ZnRbPO4 (P21, no. 4) by r2SCAN+rVV10 -> maximum Brillouin figure of merit n⁷p²/(ρv) 131 10⁻⁹ m² s/kg, pressure derivative of the average refractive index (dn/dP) 10.00 10⁻³ per GPa, maximum stress-optic coefficient 9.58 per TPa, max. AOFM for longitudinal acoustic waves 7.16 10⁻¹⁵ s³/kg
Cs2NaAsBr6 (Fm-3m) by r2SCAN+rVV10 -> maximum Brillouin figure of merit n⁷p²/(ρv) 320.9 10⁻⁹ m² s/kg, pressure derivative of the average refractive index (dn/dP) 29.89 10⁻³ per GPa, maximum stress-optic coefficient 24.47 per TPa, max. AOFM for longitudinal acoustic waves 36 10⁻¹⁵ s³/kg
potassium lithium magnesium sulfide (KLiMgS2) (I-4m2, no. 119) by r2SCAN+rVV10 -> maximum Brillouin figure of merit n⁷p²/(ρv) 179 10⁻⁹ m² s/kg, pressure derivative of the average refractive index (dn/dP) 12.96 10⁻³ per GPa, maximum stress-optic coefficient 7.35 per TPa, max. AOFM for longitudinal acoustic waves 7.90 10⁻¹⁵ s³/kg